First-principles data

r2SCAN+rVV10 predicts that β-ReCl4 (P2/c) has a calculated band gap of 1.39 eV.

SCAN+rVV10 predicts that Hf2GaC (R3m) (at p = 8 GPa) has a calculated band gap of 0.00 eV.

HSE06+D3 gives InSbS3 (Cmc21) (using the InSbSe3 cell parameters) a calculated band gap of 1.26 eV.

HSE06 hybrid DFT gives GdPa2O6 (Immm) a calculated band gap of 0.00 eV.

HSE06 hybrid DFT predicts that Cs2Zn3SnTe6 (C2/c) has a calculated band gap of 1.01 eV.

HSE06 hybrid DFT gives Mg6ZnCrO8 (P4/mmm) a calculated band gap of 0.00 eV.

HSE06 hybrid DFT gives BaIn2O2 (I41/amd) a calculated band gap of 0.00 eV.

r2SCAN meta-GGA gives YCu2AlSi (I4mm) a calculated band gap of 0.00 eV.

r2SCAN meta-GGA gives MgIn2 (P2/m) a calculated band gap of 0.00 eV.

r2SCAN meta-GGA gives CaTa2Ru3 (P4/mmm) a calculated band gap of 0.00 eV.

PBEsol+DMFT gives MgPt4Ni2Pd2 (Imm2) a calculated band gap of 0.00 eV.

B3PW91 predicts that HfTi3Si2C6 (P3m1) (uniaxial [11-20] strain of +0.8%) has a calculated band gap of 1.81 eV.

r2SCAN+D3(BJ)-ATM gives Sc2Zr3N4 (P-3m1) a calculated band gap of 0.00 eV.

r2SCAN+SOC predicts that B2 MgLa (Pm-3m) has a calculated band gap of 0.00 eV. In experiments on MgLa (Pm-3m), the band gap is 0 eV (a metal, no gap).

HSE06 hybrid DFT gives C6H8Cl2CuN4 (P-1) a calculated band gap of 3.35 eV.

r2SCAN meta-GGA predicts that Mg4Rh7Ge6 (Im-3m) has a calculated band gap of 0.00 eV.